We ran DFT (PBEsol) on YMoAs3 [P21/m] and found that its volume of the conventional unit cell (Z = 2) is 292.6 Å³.

We ran DFT-LDA on ordered Cs<sub>0.5</sub>Li<sub>0.5</sub>Cl [P4/nmm] and found that its volume of the unit cell (8 atoms) is 205.3 Å³.

We ran r2SCAN meta-GGA on Ca2Sb2O7 [Fd-3m] and found that its cell volume (Z = 8) is 1107 Å³.

We ran rev-vdW-DF2 on Lu<sub>3</sub>GaN [Pm-3m] and found that its cell volume V is 95.93 Å³ and its number of formula units Z is 1.

When Cs2(SH)I [P21/m] is calculated with r²SCAN+rVV10, the unit cell volume is 342.4 Å³ and the number of atoms in the cell is 10.

We ran DFT (PBEsol) on Ga<sub>4</sub>Se<sub>3</sub>S<sub>5</sub> [P1] and found that its unit cell volume is 269.5 Å³ and its number of formula units Z is 1.

When RbZnSb [P63/mmc] is calculated with DFT-LDA, the cell volume (Z = 2) is 185.7 Å³.

When Na<sub>2</sub>HgMoF<sub>4</sub> [I4/mmm] is calculated with HSE06 hybrid DFT, the unit cell volume (Z = 2) is 321.8 Å³ and the volume per atom is 20.11 Å³.